We ran r2SCAN+rVV10 on bilayer YCBr and found that its work of separation is 0.226 J/m², its shear stiffness is 10.6 GPa/nm and its gap between the layers' outermost nuclei is 3.156 Å.
We ran r2SCAN+rVV10 on MgPd(111) grown on VB2(10-11) and found that its work of separation is 2.66 J/m², its shortest distance across is 2.12 Å and its contact potential is -0.33 eV.
We ran r2SCAN+rVV10 on SiC(110) (F-43m) grown on TiNiSn(110) and found that its work of separation is 3.69 J/m², its shortest distance across is 2.18 Å and its interface dipole is 0.890 eV.
When Im-3m K(110) on Pnma NiSi(001) is calculated with r2SCAN+rVV10, the work of separation is 1.15 J/m², the shortest distance across is 2.98 Å and the contact potential is -2.17 eV.
When Pnna BiTaO4(010) on Pnma GdScO3(110) is calculated with r2SCAN+rVV10, the work of separation is 1.31 J/m², the shortest distance across is 2.22 Å and the interface dipole is 0.29 eV.
When Pd(110) grown on LaYO3(100) is calculated with r2SCAN+rVV10 (remark: this method failed a lab check: work of separation), the work of separation is 1.62 J/m².
When CdZnTe2(001) [zincblende (100)] grown on ZnSe2(100) is calculated with r2SCAN+rVV10, the work of separation is 0.50 J/m², the shortest distance across is 2.56 Å and the interface dipole is 0.07 eV.
We ran r2SCAN+rVV10 on TiTe2(0001) grown on PbO(100) (remark: this method failed a lab check: work of separation) and found that its work of separation is 0.30 J/m².
We ran r2SCAN+rVV10 on BaPd(010) grown on BaSnO3(100) (remark: this method failed a lab check: work of separation) and found that its work of separation is 2.08 J/m².
We ran r2SCAN+rVV10 on LaRu2(111) grown on Ag(111) and found that its work of separation is 2.03 J/m², its shortest distance across is 2.77 Å and its contact potential is -1.71 eV.
When CuAu(101) on Li3PO4(110) (lithiophosphate structure) is calculated with r2SCAN+rVV10 (remark: this method failed a lab check: a work of adhesion's change between two substrates), the work of separation is 0.56 J/m², the work of adhesion (at most twice the metal's surface energy) is 0.56 J/m² and the contact angle is 127 degrees.
We ran r2SCAN+rVV10 on ZrH2(101) grown on HfSiO4(100) (remark: this method failed a lab check: work of separation) and found that its work of separation is 1.29 J/m².
When Ni(111) on KTaO3(110) (cubic perovskite structure) is calculated with r2SCAN+rVV10 (remark: this method failed a lab check: a work of adhesion's change between two substrates), the work of separation is 1.11 J/m², the work of adhesion (at most twice the metal's surface energy) is 1.11 J/m² and the contact angle is 123 degrees.
We ran r2SCAN+rVV10 on t-HfO2(001) grown on BiOI(001) and found that its work of separation is 0.23 J/m², its shortest distance across is 3.24 Å and its interface dipole is 0.13 eV.
We ran r2SCAN+rVV10 on Pd(111) grown on ScCl3(0001) (remark: this method failed a lab check: work of separation) and found that its work of separation is 0.484 J/m².
When Fd-3m MgAl2O4(110) on Fm-3m CsF(110), fit 2 is calculated with r2SCAN+rVV10, the work of separation is 0.982 J/m², the shortest distance across is 1.77 Å and the interface dipole is 2.90 eV.